First-principles data

Crystal & Symmetry & Method & Result \\
\hline
Nb2WMo & Fm-3m & PBEsol & cell volume V 261.7 Å³; number of formula units Z 4; volume per atom 16.35 Å³ \\
TiTaNb5Ru7 & Amm2 & PET-MAD-S 1.6 (machine-learned potential) & cell volume V 439.9 Å³; number of formula units Z 2 \\
Ba3Dy2Zn2As2O5 & P4_2/mnm & r²SCAN+rVV10 & cell volume V (56 atoms) 1072 Å³; volume per atom 19.14 Å³ \\
Nb2WCN2 & P3m1 & MACE-MPA-0 (machine-learned potential) & cell volume V 64.43 Å³; number of atoms in the cell 6 \\
Ba3ZrNb2O9 & P-3m1 & r²SCAN & cell volume V 212.1 Å³; number of atoms in the cell 15; volume per atom 14.14 Å³ \\
La3MnNi8 & R3m & r²SCAN & cell volume V (hexagonal axes) 550.8 Å³; number of formula units Z 3; volume per atom 15.30 Å³ \\
Bi2SbTe & R-3m & PBEsol & cell volume V (hexagonal axes) 381.1 Å³; number of formula units Z 3 \\
Sr2BiFeO6 & C2/m & r²SCAN+U & cell volume V (20 atoms) 265.0 Å³ \\
ScPb2TaO6 & Amm2 & MACE-MPA-0 (machine-learned potential) & cell volume V 285.9 Å³; number of atoms in the cell 20 \\
Sn3SbAs & P3m1 & r²SCAN+rVV10 & cell volume V 136.5 Å³; number of formula units Z 1 \\
ordered Ge0.75Si0.25 & P6_3mc & PBE & cell volume V (8 atoms) 184.5 Å³ \\
HfS2 (hafnium(IV) sulfide) & P-3m1 & PBE & cell volume V (3 atoms) 79.26 Å³; volume per atom 26.42 Å³ \\